Q: What does r2SCAN + SOC give for holes in W3MoSe4S4 (P3m1) (remark: The undoped crystal's own electrons and holes change the coefficient by 10 μV/K or more up to 10¹⁹ per cm³ at 900 K, and the second set's often at heavier doping and lower temperature too. Those values hang on the gap, and on giving electrons and holes the same relaxation time. r2SCAN usually makes a gap too narrow. HSE06 gives these bands a gap of 0.95 eV)?
A: The thermopower at 900 K for a doping level of 1e+18 cm⁻³ is 61 uV/K, the thermopower at 900 K for a doping level of 1e+19 cm⁻³ is 376 uV/K, the thermopower at 900 K for a doping level of 1e+20 cm⁻³ is 218 uV/K and the thermopower at 900 K for a doping level of 1e+21 cm⁻³ is 100 uV/K.

Q: What does r2SCAN + SOC give for holes in GaAlSb2 (R3m) (remark: The undoped crystal's own electrons and holes change the coefficient by 10 μV/K or more up to 10¹⁸ per cm³ at 600 K and up to 10¹⁹ at 900 K, and the second set's often at heavier doping and lower temperature too. Those values hang on the gap, and on giving electrons and holes the same relaxation time. r2SCAN usually makes a gap too narrow. HSE06 gives these bands a gap of 0.81 eV)?
A: The thermopower at 900 K for a doping level of 1e+18 cm⁻³ is 87 uV/K, the thermopower at 900 K for a doping level of 1e+19 cm⁻³ is 362 uV/K, the thermopower at 900 K for a doping level of 1e+20 cm⁻³ is 196 uV/K and the thermopower at 900 K for a doping level of 1e+21 cm⁻³ is 78 uV/K.

Q: What does r2SCAN + SOC give for conduction-band electrons in K2SnAs2S6 (P-3)?
A: The thermopower at 900 K for a doping level of 1e+18 cm⁻³ is -574 uV/K, the thermopower at 900 K for a doping level of 1e+19 cm⁻³ is -377 uV/K, the thermopower at 900 K for a doping level of 1e+20 cm⁻³ is -192 uV/K and the thermopower at 900 K for a doping level of 1e+21 cm⁻³ is -50 uV/K.

Q: What does r2SCAN + SOC give for electrons in YBiMg2O6 (R3)?
A: The thermopower at 900 K for a doping level of 1e+18 cm⁻³ is -574 uV/K, the thermopower at 900 K for a doping level of 1e+19 cm⁻³ is -377 uV/K, the thermopower at 900 K for a doping level of 1e+20 cm⁻³ is -191 uV/K and the thermopower at 900 K for a doping level of 1e+21 cm⁻³ is -58 uV/K.

Task: estimate the r2SCAN + SOC result for conduction-band electrons in BiN2F5 (Immm).
Answer: thermopower at 900 K for a doping level of 1e+18 cm⁻³ -718 uV/K, thermopower at 900 K for a doping level of 1e+19 cm⁻³ -520 uV/K, thermopower at 900 K for a doping level of 1e+20 cm⁻³ -324 uV/K and thermopower at 900 K for a doping level of 1e+21 cm⁻³ -146 uV/K

Task: estimate the HSE06 + SOC result for conduction-band electrons in CaHf(BO3)2 (R-3).
Answer: thermopower at 900 K for a doping level of 1e+18 cm⁻³ -778 uV/K, thermopower at 900 K for a doping level of 1e+19 cm⁻³ -580 uV/K, thermopower at 900 K for a doping level of 1e+20 cm⁻³ -382 uV/K and thermopower at 900 K for a doping level of 1e+21 cm⁻³ -187 uV/K

Q: What does r2SCAN + SOC give for conduction-band electrons in KPb2Br5 (I4/mcm)?
A: The thermopower at 900 K for a doping level of 1e+18 cm⁻³ is -665 uV/K, the thermopower at 900 K for a doping level of 1e+19 cm⁻³ is -467 uV/K, the thermopower at 900 K for a doping level of 1e+20 cm⁻³ is -272 uV/K and the thermopower at 900 K for a doping level of 1e+21 cm⁻³ is -106 uV/K.

Task: estimate the r2SCAN + SOC result for hole transport in Ti(SeO3)2 (P21/c).
Answer: thermopower at 900 K for a doping level of 1e+18 cm⁻³ 862 uV/K, thermopower at 900 K for a doping level of 1e+19 cm⁻³ 664 uV/K, thermopower at 900 K for a doping level of 1e+20 cm⁻³ 465 uV/K and thermopower at 900 K for a doping level of 1e+21 cm⁻³ 267 uV/K

Task: estimate the HSE06 + SOC result for hole transport in LiCa4B3N6 (Im-3m).
Answer: thermopower at 900 K for a doping level of 1e+18 cm⁻³ 707 uV/K, thermopower at 900 K for a doping level of 1e+19 cm⁻³ 509 uV/K, thermopower at 900 K for a doping level of 1e+20 cm⁻³ 313 uV/K and thermopower at 900 K for a doping level of 1e+21 cm⁻³ 137 uV/K

Q: What does HSE06 + SOC give for hole transport in MgS (magnesium monosulfide) (R3m)?
A: The thermopower at 900 K for a doping level of 1e+18 cm⁻³ is 804 uV/K, the thermopower at 900 K for a doping level of 1e+19 cm⁻³ is 606 uV/K, the thermopower at 900 K for a doping level of 1e+20 cm⁻³ is 410 uV/K and the thermopower at 900 K for a doping level of 1e+21 cm⁻³ is 226 uV/K.

Task: estimate the HSE06 + SOC result for holes in Ga2Al4O9 (P-3c1).
Answer: thermopower at 900 K for a doping level of 1e+18 cm⁻³ 849 uV/K, thermopower at 900 K for a doping level of 1e+19 cm⁻³ 651 uV/K, thermopower at 900 K for a doping level of 1e+20 cm⁻³ 453 uV/K and thermopower at 900 K for a doping level of 1e+21 cm⁻³ 256 uV/K

Task: estimate the HSE06 + SOC result for electrons in LaBiO4 (P21/c).
Answer: thermopower at 900 K for a doping level of 1e+18 cm⁻³ -581 uV/K, thermopower at 900 K for a doping level of 1e+19 cm⁻³ -384 uV/K, thermopower at 900 K for a doping level of 1e+20 cm⁻³ -200 uV/K and thermopower at 900 K for a doping level of 1e+21 cm⁻³ -70 uV/K

Q: What does r2SCAN + SOC give for conduction-band electrons in SrSnTe2 (P4/mmm) (remark: The undoped crystal's own electrons and holes change the coefficient by 10 μV/K or more up to 10¹⁸ per cm³ at 600 K and up to 10¹⁹ at 900 K, and the second set's often at heavier doping and lower temperature too. Those values hang on the gap, and on giving electrons and holes the same relaxation time. r2SCAN usually makes a gap too narrow. HSE06 gives these bands a gap of 0.50 eV)?
A: The thermopower at 900 K for a doping level of 1e+18 cm⁻³ is -49 uV/K, the thermopower at 900 K for a doping level of 1e+19 cm⁻³ is -313 uV/K, the thermopower at 900 K for a doping level of 1e+20 cm⁻³ is -219 uV/K and the thermopower at 900 K for a doping level of 1e+21 cm⁻³ is -123 uV/K.

Task: estimate the r2SCAN + SOC result for hole transport in Sr2MgBiP (Cmc21) (remark: The undoped crystal's own electrons and holes change the coefficient by 10 μV/K or more up to 10¹⁸ per cm³ at 900 K, and the second set's often at heavier doping and lower temperature too. Those values hang on the gap, and on giving electrons and holes the same relaxation time. r2SCAN usually makes a gap too narrow. HSE06 gives these bands a gap of 0.95 eV).
Answer: thermopower at 900 K for a doping level of 1e+18 cm⁻³ 452 uV/K, thermopower at 900 K for a doping level of 1e+19 cm⁻³ 348 uV/K, thermopower at 900 K for a doping level of 1e+20 cm⁻³ 184 uV/K and thermopower at 900 K for a doping level of 1e+21 cm⁻³ 75 uV/K

Task: estimate the r2SCAN + SOC result for conduction-band electrons in La2W2O9 (P-1) (remark: The electrons are so heavy that they may hop rather than move in bands, which the calculation assumes).
Answer: thermopower at 900 K for a doping level of 1e+18 cm⁻³ -743 uV/K, thermopower at 900 K for a doping level of 1e+19 cm⁻³ -544 uV/K, thermopower at 900 K for a doping level of 1e+20 cm⁻³ -345 uV/K and thermopower at 900 K for a doping level of 1e+21 cm⁻³ -139 uV/K

Task: estimate the r2SCAN + SOC result for hole transport in DyAsS (Pnma) (remark: The undoped crystal's own electrons and holes change the coefficient by 10 μV/K or more up to 10¹⁹ per cm³ at 300 K, up to 10¹⁹ at 600 K and up to 10²⁰ at 900 K, and the second set's often at heavier doping and lower temperature too. Those values, of which some even have their sign reversed, hang on the gap, and on giving electrons and holes the same relaxation time. r2SCAN usually makes a gap too narrow. In the DFT code and without spin-orbit coupling, HSE06 gives these bands a gap of 0.03 eV).
Answer: thermopower at 900 K for a doping level of 1e+18 cm⁻³ -69 uV/K, thermopower at 900 K for a doping level of 1e+19 cm⁻³ -47 uV/K, thermopower at 900 K for a doping level of 1e+20 cm⁻³ 85 uV/K and thermopower at 900 K for a doping level of 1e+21 cm⁻³ 94 uV/K

Task: estimate the r2SCAN + SOC result for hole transport in Sr3B2N4 (Pm-3m).
Answer: thermopower at 900 K for a doping level of 1e+18 cm⁻³ 719 uV/K, thermopower at 900 K for a doping level of 1e+19 cm⁻³ 521 uV/K, thermopower at 900 K for a doping level of 1e+20 cm⁻³ 324 uV/K and thermopower at 900 K for a doping level of 1e+21 cm⁻³ 141 uV/K

Q: What does r2SCAN + SOC give for hole transport in CaGa2Se2S2 (Cccm)?
A: The thermopower at 900 K for a doping level of 1e+18 cm⁻³ is 688 uV/K, the thermopower at 900 K for a doping level of 1e+19 cm⁻³ is 490 uV/K, the thermopower at 900 K for a doping level of 1e+20 cm⁻³ is 295 uV/K and the thermopower at 900 K for a doping level of 1e+21 cm⁻³ is 123 uV/K.

Task: estimate the HSE06 + SOC result for holes in PtS2 (R-3m).
Answer: thermopower at 900 K for a doping level of 1e+18 cm⁻³ 739 uV/K, thermopower at 900 K for a doping level of 1e+19 cm⁻³ 546 uV/K, thermopower at 900 K for a doping level of 1e+20 cm⁻³ 348 uV/K and thermopower at 900 K for a doping level of 1e+21 cm⁻³ 149 uV/K

Q: What does r2SCAN + SOC give for hole transport in WMo2Te4Se2 (P3m1) (remark: The undoped crystal's own electrons and holes change the coefficient by 10 μV/K or more up to 10¹⁹ per cm³ at 600 K and up to 10²⁰ at 900 K, and the second set's often at heavier doping and lower temperature too. Those values, of which some even have their sign reversed, hang on the gap, and on giving electrons and holes the same relaxation time. r2SCAN usually makes a gap too narrow. HSE06 gives these bands a gap of 0.71 eV)?
A: The thermopower at 900 K for a doping level of 1e+18 cm⁻³ is -192 uV/K, the thermopower at 900 K for a doping level of 1e+20 cm⁻³ is 295 uV/K and the thermopower at 900 K for a doping level of 1e+21 cm⁻³ is 161 uV/K.

Task: estimate the r2SCAN + SOC result for electrons in InGaS3 (Cmc21).
Answer: thermopower at 900 K for a doping level of 1e+18 cm⁻³ -524 uV/K, thermopower at 900 K for a doping level of 1e+19 cm⁻³ -333 uV/K, thermopower at 900 K for a doping level of 1e+20 cm⁻³ -191 uV/K and thermopower at 900 K for a doping level of 1e+21 cm⁻³ -122 uV/K

Q: What does HSE06 + SOC give for electrons in AgBSe2 (P-1)?
A: The thermopower at 900 K for a doping level of 1e+18 cm⁻³ is -583 uV/K, the thermopower at 900 K for a doping level of 1e+19 cm⁻³ is -386 uV/K, the thermopower at 900 K for a doping level of 1e+20 cm⁻³ is -202 uV/K and the thermopower at 900 K for a doping level of 1e+21 cm⁻³ is -61 uV/K.

Task: estimate the r2SCAN + SOC result for conduction-band electrons in ReTe2 (rhenium ditelluride) (P-1) (remark: The undoped crystal's own electrons and holes change the coefficient by 10 μV/K or more up to 10¹⁹ per cm³ at 600 K and up to 10²⁰ at 900 K, and the second set's often at heavier doping and lower temperature too. Those values, of which some even have their sign reversed, hang on the gap, and on giving electrons and holes the same relaxation time. r2SCAN usually makes a gap too narrow. HSE06 gives these bands a gap of 0.81 eV).
Answer: thermopower at 900 K for a doping level of 1e+18 cm⁻³ 113 uV/K, thermopower at 900 K for a doping level of 1e+19 cm⁻³ 19 uV/K, thermopower at 900 K for a doping level of 1e+20 cm⁻³ -284 uV/K and thermopower at 900 K for a doping level of 1e+21 cm⁻³ -141 uV/K

Task: estimate the r2SCAN + SOC result for electrons in Al2TiO5 (Cmc21).
Answer: thermopower at 900 K for a doping level of 1e+18 cm⁻³ -826 uV/K, thermopower at 900 K for a doping level of 1e+19 cm⁻³ -628 uV/K, thermopower at 900 K for a doping level of 1e+20 cm⁻³ -429 uV/K and thermopower at 900 K for a doping level of 1e+21 cm⁻³ -230 uV/K